Within r2SCAN+U, tetragonal WInOF$_2$ in No. 123 is found to have a band gap pressure coefficient of -8.6 meV/GPa, a theoretical band-gap deformation potential dE_g/d ln V of 0.97 eV, a theoretical slope of the minimum direct gap vs. ln(V/V$_0$) of 1.50 eV, a logarithmic volume derivative of the magnetic moment of 0.23 and a bulk modulus (K) of 112 GPa.

Within r2SCAN+U+rVV10, triclinic FeSeCl$_7$ in No. 1 is found to have a band gap pressure coefficient of -70.0 meV/GPa, a theoretical band-gap deformation potential dE_g/d ln V of 0.89 eV, a theoretical slope of the minimum direct gap vs. ln(V/V$_0$) of 0.82 eV, a logarithmic volume derivative of the magnetic moment of 0.03 and a bulk modulus (K) of 12.7 GPa.

Cu2GeS3 in Cmc21 was studied in r2SCAN meta-GGA, where its band gap pressure coefficient equals 52.4 meV/GPa, its theoretical band-gap deformation potential dE_g/d ln V equals -4.27 eV, its theoretical slope of the minimum direct gap vs. ln(V/V$_0$) equals -4.27 eV and its bulk modulus (K) equals 81.5 GPa.

Within r2SCAN meta-GGA, rhombohedral ZnCd$_4$O$_5$ in No. 160 is found to have a band gap pressure coefficient of -6.5 meV/GPa, a theoretical band-gap deformation potential dE_g/d ln V of 0.71 eV, a theoretical slope of the minimum direct gap vs. ln(V/V$_0$) of 0.71 eV and a bulk modulus (K) of 109 GPa.

Within r2SCAN+rVV10, C24H30O18P6Tb2 in P-1 (remark: 4f levels left out) is found to have a band gap pressure coefficient of -73.5 meV/GPa, a theoretical band-gap deformation potential dE_g/d ln V of 1.28 eV, a theoretical slope of the minimum direct gap vs. ln(V/V$_0$) of 1.23 eV and a bulk modulus (K) of 17.4 GPa.

trigonal Mg$_3$P$_2$ in No. 164 was studied in r2SCAN meta-GGA, where its band gap pressure coefficient equals -19.9 meV/GPa, its theoretical band-gap deformation potential dE_g/d ln V equals 1.29 eV, its theoretical slope of the minimum direct gap vs. ln(V/V$_0$) equals -5.35 eV and its bulk modulus (K) equals 65.1 GPa.

Within r2SCAN+rVV10, orthorhombic POCl$_3$ in No. 62 is found to have a band gap pressure coefficient of 8.7 meV/GPa, a theoretical band-gap deformation potential dE_g/d ln V of -0.09 eV, a theoretical slope of the minimum direct gap vs. ln(V/V$_0$) of -0.09 eV and a bulk modulus (K) of 10.7 GPa.

monoclinic K$_2$OHBr in No. 11 was studied in r2SCAN meta-GGA, where its band gap pressure coefficient equals 136 meV/GPa, its theoretical band-gap deformation potential dE_g/d ln V equals -2.54 eV, its theoretical slope of the minimum direct gap vs. ln(V/V$_0$) equals -2.54 eV and its bulk modulus (K) equals 18.6 GPa.

cubic ReK$_3$H$_6$ in No. 225 was studied in r2SCAN meta-GGA, where its band gap pressure coefficient equals -10.8 meV/GPa, its theoretical band-gap deformation potential dE_g/d ln V equals 0.29 eV, its theoretical slope of the minimum direct gap vs. ln(V/V$_0$) equals 0.28 eV, its logarithmic volume derivative of the magnetic moment equals 0.07 and its bulk modulus (K) equals 26.9 GPa.

orthorhombic AgSr$_2$F$_6$ in No. 64 was studied in r2SCAN meta-GGA, where its band gap pressure coefficient equals 5.7 meV/GPa, its theoretical band-gap deformation potential dE_g/d ln V equals -0.38 eV, its theoretical slope of the minimum direct gap vs. ln(V/V$_0$) equals 0.71 eV, its logarithmic volume derivative of the magnetic moment equals 0.08 and its bulk modulus (K) equals 67.4 GPa.

triclinic C$_6$H$_{14}$ClGdN$_{10}$O$_7$ in No. 2 was studied in r2SCAN+rVV10, where its band gap pressure coefficient equals 59.8 meV/GPa, its theoretical band-gap deformation potential dE_g/d ln V equals -1.13 eV, its theoretical slope of the minimum direct gap vs. ln(V/V$_0$) equals -1.08 eV, its logarithmic volume derivative of the magnetic moment equals 0.00 and its bulk modulus (K) equals 18.8 GPa.

Within r2SCAN meta-GGA, SnF4 in I41/amd is found to have a band gap pressure coefficient of 37.0 meV/GPa, a theoretical band-gap deformation potential dE_g/d ln V of -2.45 eV, a theoretical slope of the minimum direct gap vs. ln(V/V$_0$) of -2.45 eV and a bulk modulus (K) of 66.2 GPa.

Within r2SCAN meta-GGA, orthorhombic BaBiO$_4$B in No. 62 is found to have a band gap pressure coefficient of -13.4 meV/GPa, a theoretical band-gap deformation potential dE_g/d ln V of 0.68 eV, a theoretical slope of the minimum direct gap vs. ln(V/V$_0$) of 0.70 eV and a bulk modulus (K) of 50.6 GPa.

Tl2SiSe3 in P-1 was studied in r2SCAN+rVV10, where its band gap pressure coefficient equals -121 meV/GPa, its theoretical band-gap deformation potential dE_g/d ln V equals 2.55 eV, its theoretical slope of the minimum direct gap vs. ln(V/V$_0$) equals 3.44 eV and its bulk modulus (K) equals 21.1 GPa.